First-principles data

| Formula | Symmetry | Theory | Remark | Result |
|---|---|---|---|---|
| monoclinic KEuPSe4 | P21/m | r2SCAN+rVV10 | - | formation energy -1.16 eV/atom |
| orthorhombic CaPd3Sn2 | Pnma | r²SCAN | - | electrons per atom (filled shells, Pd 4d) 9.4; band centre from the Fermi level (filled shells, Pd 4d) -3.14 eV; electrons per atom (filled shells, Sn 5s) 1.5; band centre from the Fermi level (filled shells, Sn 5s) -7.75 eV; electrons per atom (filled shells, Sn 5p) 2.8; band centre from the Fermi level (filled shells, Sn 5p) -3.25 eV |
| triclinic C9H9BrN2O4 | P-1 | r2SCAN+rVV10 | - | bulk modulus 14 GPa |
| monoclinic Mg3Ta2O8 | C2/c | r²SCAN | - | strongest infrared line 438 cm-1; strongest infrared line's intensity 1115 km/mol; total infrared intensity 11188 km/mol; highest polar longitudinal frequency 841 cm-1 |
| monoclinic BaSr7Ca4 | Cm | r²SCAN | - | cohesive energy 1.85 eV/atom; density 2.39 g/cm³ |
| tetragonal Sr2CaPd4As3 | P-4m2 | r²SCAN | - | mean Bader basin volume (Sr) 18.7 Å³; mean Bader basin volume (Ca) 13.2 Å³; mean Bader basin volume (Pd) 22.4 Å³; mean Bader basin volume (As) 23.5 Å³ |
| rhombohedral TlDyS2 | R-3m | r2SCAN + spin-orbit coupling | - | undoped Seebeck coefficient (a, 900 K) 222 μV/K; undoped Seebeck coefficient (c, 900 K) 573 μV/K |
| monoclinic YAu4Ga | P2/m | r²SCAN | - | resistivity times mean free path along worst axis 17.7 ×10⁻¹⁶ Ω m² |
| amorphous Si75Zr17B8 oxide | - | r2SCAN+rVV10 | a learned potential made the glass; the cells have voids | density 2.64 g/cm³ |
| monoclinic C13H12N4O2 | P21/m | r2SCAN+rVV10 | - | calculated least direct gap 1.69 eV |
| monoclinic ScHfNiSi2 | C2/m | r²SCAN | - | volume 15.7 Å³/atom |
| Pd/GaN(10-10) stack | - | r²SCAN | - | interface energy 0.96 J/m² |